* barium magnesium tungsten nitride Ba<sub>2</sub>MgWN<sub>4</sub> (space group No. 59): r²SCAN formation energy -1.08 eV per atom
* magnesium lanthanum iron sulfide MgLa<sub>2</sub>FeS<sub>6</sub> (space group No. 148): r²SCAN net magnetic moment μ 0.40 μB/atom
* magnesium zinc neptunium oxide Mg<sub>2</sub>ZnNpO<sub>6</sub> (space group No. 146): r²SCAN+U energy above the ground-state hull 50 meV per atom, mass per unit volume 6.50 g/cm^3
* Cu<sub>2</sub>HgSiTe<sub>2</sub>Se<sub>2</sub> (space group No. 5), at a temperature of 300 K: r²SCAN+rVV10 frequency ω at which the normalized cumulative κ<sub>L</sub> of 100 nm grains reaches 50% 38 cm⁻¹, frequency ω at which the normalized cumulative κ<sub>L</sub> of 100 nm grains reaches 90% 97 cm⁻¹